MS-B86bl predicts that rubidium hexafluororuthenate(V) [R-3m, rhombohedral] has a formation energy of -2.03 eV per atom. r2SCAN+U predicts that CCrLi<sub>2</sub>O<sub>7</sub>P [P2<sub>1</sub>, monoclinic] (remark: without LO-TO splitting) has a highest zone-center phonon of 1650 cm⁻¹.